Simulation summary

## BaCaZr$_2$O$_6$ in Imm2
r²SCAN results
energy separation between the two highest valence bands: 0.08 eV

## Ba$_2$Zn$_2$SbAsF$_2$ in P4mm
r²SCAN results
energy separation between the two highest valence bands: 0.00 eV

## C38H30S2 in P-1
r2SCAN+rVV10 results
energy separation between the two highest valence bands: 0.34 eV

## K$_3$DyY$_2$O$_6$ in C2/m
r²SCAN results
energy separation between the two highest valence bands: 0.00 eV

## C12H8N2O7S in Cc
r2SCAN+rVV10 results
energy separation between the two highest valence bands: 0.00 eV

## C$_{11}$H$_{12}$N$_4$O$_8$Zn$_2$ in P-1
r2SCAN+rVV10 results
energy separation between the two highest valence bands: 0.01 eV

## BaSrPb$_2$Br$_8$ in Pmmm
r2SCAN+rVV10 results
energy separation between the two highest valence bands: 0.00 eV

## Li$_2$MgSi in P-43m
r²SCAN results
energy separation between the two highest valence bands: 0.02 eV

## LuBi$_2$O$_4$I in P4/mmm
r²SCAN results
energy separation between the two highest valence bands: 0.22 eV

## Y$_2$Br$_3$ in C2/m
r2SCAN+rVV10 results
energy separation between the two highest valence bands: 0.22 eV

## Mg$_2$AlVO$_6$ in R3
r²SCAN results
energy separation between the two highest valence bands: 0.00 eV

## Cu$_2$In$_2$Se$_3$S in C2
r²SCAN results
energy separation between the two highest valence bands: 0.00 eV